According to r²SCAN+U+rVV10, CsYCrCl6 (C2) has a mean electron effective mass of 18.00 electron masses.